{"compound": "NiAg3Cu2Al8", "space_group": "Pm, #6", "method": "SevenNet-0 (machine-learned potential)", "remark": "doubtful: it relaxed to a cell whose proportions differ from the given one's by over 8%", "unit cell volume [Å³]": 219.3, "number of formula units Z": 1}
{"compound": "ZrTaFeAl3", "space_group": "R3m, #160", "method": "EAM (force field)", "remark": "doubtful: it relaxed to a cell whose proportions differ from the given one's by over 8%", "unit cell volume (hexagonal axes) [Å³]": 296.7, "number of formula units Z": 3}
{"compound": "Ga4Al2PSb5", "space_group": "R3, #146", "method": "HSE06 hybrid DFT", "unit cell volume (hexagonal axes) [Å³]": 986.4, "number of atoms in the cell": 36}
{"compound": "Y2RuFeZn", "space_group": "Imm2, #44", "method": "r2SCAN+rVV10", "unit cell volume [Å³]": 195.1, "number of atoms in the cell": 10}